Simulation summary

When monoclinic Sc2Tl2TeS6 in C2/m is calculated with r²SCAN+rVV10 shifted to the HSE06 gap, the calculated offset of the absorption onset above the band gap is 0.36 eV, the photon energy hν at the 10 per micron onset of direct absorption is 2.33 eV, the α at 589 nm (direct transitions only) is 0.00 per μm and the ideal solar cell efficiency for a 0.5 μm thick absorber with direct absorption only is 14.2 %.

When Ga2Se2S in Imm2 is calculated with r²SCAN+rVV10 shifted to the HSE06 gap, the calculated offset of the absorption onset above the band gap is 0.25 eV, the photon energy hν at the 10 per micron onset of direct absorption is 3.79 eV, the α at 589 nm (direct transitions only) is 0.00 per μm and the ideal solar cell efficiency for a 0.5 μm thick absorber with direct absorption only is 9.0 %.

When triclinic MoN2F4 in P-1 is calculated with r²SCAN+U+rVV10 shifted to the HSE06 gap, the calculated offset of the absorption onset above the band gap is 0.03 eV, the α at 589 nm (direct transitions only) is 0.00 per μm and the ideal solar cell efficiency for a 0.5 μm thick absorber with direct absorption only is 3.0 %.

We ran r²SCAN shifted to the HSE06 gap on orthorhombic TiCuBaS3 in Cmcm and found that its calculated offset of the absorption onset above the band gap is 0.31 eV, its photon energy hν at the 10 per micron onset of direct absorption is 2.61 eV, its α at 589 nm (direct transitions only) is 0.66 per μm and its ideal solar cell efficiency for a 0.5 μm thick absorber with direct absorption only is 16.7 %.

When monoclinic Np3HgRb2O12 in C2/m is calculated with r²SCAN shifted to the HSE06 gap, the calculated offset of the absorption onset above the band gap is 0.62 eV, the photon energy hν at the 10 per micron onset of direct absorption is 3.80 eV, the α at 589 nm (direct transitions only) is 0.00 per μm and the ideal solar cell efficiency for a 0.5 μm thick absorber with direct absorption only is 2.2 %.

When monoclinic Mg4CeN4 in C2/m is calculated with r²SCAN shifted to the HSE06 gap, the calculated offset of the absorption onset above the band gap is 0.41 eV, the photon energy hν at the 10 per micron onset of direct absorption is 2.91 eV, the α at 589 nm (direct transitions only) is 0.00 per μm and the ideal solar cell efficiency for a 0.5 μm thick absorber with direct absorption only is 8.1 %.

We ran r²SCAN shifted to the HSE06 gap + spin-orbit coupling on trigonal Np2AgRb3O9 in P-3m1 and found that its calculated offset of the absorption onset above the band gap is 0.13 eV, its photon energy hν at the 10 per micron onset of direct absorption is 2.85 eV, its α at 589 nm (direct transitions only) is 5.5 per μm and its ideal solar cell efficiency for a 0.5 μm thick absorber with direct absorption only is 20.4 %.

When monoclinic C12H14Cl2I4N2Pb in P21/c is calculated with r²SCAN shifted to the HSE06 gap + spin-orbit coupling, the calculated offset of the absorption onset above the band gap is 0.00 eV, the photon energy hν at the 10 per micron onset of direct absorption is 2.93 eV, the α at 589 nm (direct transitions only) is 0.00 per μm and the ideal solar cell efficiency for a 0.5 μm thick absorber with direct absorption only is 18.5 %.